Simulation summary

Formula, Space group, Functional, Remark, Result
FeO6Pb2Ta, P4/mmm, MS2, "not the ground state; doubtful: the run may have ended in a false, metastable or unconverged electronic or spin state", unit cell volume 122.7 Å³; number of formula units Z 1
hcp Mg, P63/mmc, r²SCAN, -, unit cell volume (2 atoms) 45.10 Å³
NbV3S4Se4, P3m1, PBE+D3(BJ), -, unit cell volume 221.1 Å³; number of atoms in the cell 12
La2MgO6Ti, R-3, MACE-MPA-0 (machine-learned potential), -, "unit cell volume (hexagonal axes, Z = 3) 372.2 Å³"
Hf5SnN6, C2/m, PET-OMat-S (machine-learned potential), -, unit cell volume 297.1 Å³; number of formula units Z 2; volume per atom 12.38 Å³
Bi5LaO9, Cm, r2SCAN+rVV10, -, unit cell volume 508.5 Å³; number of atoms in the cell 30
BiO3Ru, R3c, PBEsol, -, "unit cell volume (hexagonal axes, 30 atoms) 353.6 Å³"
Cr3NiO16P4, Pm, r2SCAN+U, -, unit cell volume 258.2 Å³; number of atoms in the cell 24; volume per atom 10.76 Å³
Nb2V2C3, C2/m, HSE12s+SOC, -, unit cell volume (14 atoms) 155.2 Å³
RbLiSeO3·2H2O, P1, r²SCAN, -, unit cell volume (Z = 1) 150.6 Å³
wurtz-stannite Ag2HgGeS4, Pmn21, r²SCAN, -, unit cell volume (16 atoms) 370.2 Å³; volume per atom 23.14 Å³
β-SV3, -, r²SCAN, -, unit cell volume 398.1 Å³; number of formula units Z 8
LiBeH3, Cc, r²SCAN, -, unit cell volume (20 atoms) 167.6 Å³; volume per atom 8.380 Å³
Ca3O6Te, R3, r²SCAN, -, unit cell volume (hexagonal axes) 401.4 Å³; number of atoms in the cell 30
F2IK, P63/mmc, WC, -, unit cell volume 205.9 Å³; number of atoms in the cell 8
FeSi-type MnSi, -, PBE, -, unit cell volume 92.22 Å³; number of atoms in the cell 8; volume per atom 11.53 Å³